Computed values

We ran r2SCAN shifted to the HSE06 gap on Li8PtO6 in R-3 and found that its refractive index at long wavelengths is 1.92, its electronic permittivity is 3.67, its refractive index at 589 nm is 1.96, its birefringence at long wavelengths is 0.035, its birefringence at 589 nm is 0.041 and its Abbe number is 27. We ran r2SCAN+rVV10 shifted to the HSE06 gap on TlSrSBr in R3m and found that its refractive index at long wavelengths is 2.16, its electronic permittivity is 4.67, its refractive index at 589 nm is 2.27, its birefringence at long wavelengths is 0.010, its birefringence at 589 nm is 0.008 and its Abbe number is 15. We ran r2SCAN shifted to the HSE06 gap on CuCdF5 in P-1 and found that its refractive index at long wavelengths is 1.75, its electronic permittivity is 3.08, its refractive index at 589 nm is 1.84, its birefringence at long wavelengths is 0.092, its birefringence at 589 nm is 0.132 and its Abbe number is 11. We ran r2SCAN shifted to the HSE06 gap on AgSbS2 in Pnma and found that its refractive index at long wavelengths is 3.02, its electronic permittivity is 9.11, its refractive index at 589 nm is 3.63, its birefringence at long wavelengths is 0.326, its birefringence at 589 nm is 0.638 and its onset of direct absorption at 1 per μm is 2.12 eV. Experiment gives AgSbS2 (miargyrite, C2/c) a size of the birefringence of 0.45 (at 589 nm).